Simulation summary

## RbK4AuBi2 (space group R-3m)
MACE-MPA-0+D3(BJ) (machine-learned potential) results
C44: 2.59 GPa
isotropic Poisson ratio (VRH): 0.346

## HfCuAl2 (space group P4/mmm)
PET-OMat-S (machine-learned potential) results
C44: 83.30 GPa
isotropic Poisson ratio (VRH): 0.257
longitudinal wave speed c_L in a polycrystal: 5.111 km/s
aggregate shear-wave velocity V_S: 2.922 km/s
Debye temperature from elastic constants: 382.6 K

## TiPd4 (space group I4/m)
EAM (force field) results
C44: 55.27 GPa
isotropic Poisson ratio (VRH): 0.391
longitudinal wave speed c_L in a polycrystal: 4.426 km/s
aggregate shear-wave velocity V_S: 1.875 km/s
Debye temperature from elastic constants: 253.0 K

## PtNi4Al5 (space group P4/m)
SevenNet-l3i5 (machine-learned potential) results
C44: 66.85 GPa
isotropic Poisson ratio (VRH): 0.406
longitudinal wave speed c_L in a polycrystal: 5.233 km/s
aggregate shear-wave velocity V_S: 2.082 km/s
Debye temperature from elastic constants: 301.6 K